DFT results

At the r²SCAN+rVV10 with HSE06 band edges level, the Sr₂Si(001) [Pnma]/GeO₂(101̄0) [P3₁21] heterojunction shows a VBO (Sr₂Si relative to GeO₂) of 3.99 eV and a CBO (Sr₂Si relative to GeO₂) of -0.65 eV.

According to r²SCAN+rVV10 with HSE06 band edges, the PtO₂(110) [Pnnm]/In₂Si₂O₇(010) [C2/m] heterojunction has a VBO (PtO₂ relative to In₂Si₂O₇) of 1.12 eV and a CBO (PtO₂ relative to In₂Si₂O₇) of -1.54 eV.